## trigonal Nb3Si2Se4S2F6 [P3, #143], scheme: MBD-FI, parts: layers
the tool for HSE06 with many-body dispersion results
exfoliation energy in HSE06 without a dispersion term: -1.7 meV/Å²

## monoclinic TaSeBr [C2/m, #12], scheme: MBD-FI, parts: layers
the tool for HSE06 with many-body dispersion results
exfoliation energy in HSE06 without a dispersion term: -3.3 meV/Å²